Crystal, Space group, Functional, Electronic density of states at the Fermi level N(E_F) [per eV per atom]
SnHfNa2Te4, P2/m, r²SCAN+rVV10, 0.040
Au3Rh2La2, C2/m, r²SCAN, 0.43
TiMnAl6, P4/mmm, r²SCAN, 0.27
Co2MgSc3, P4/mmm, r²SCAN, 0.34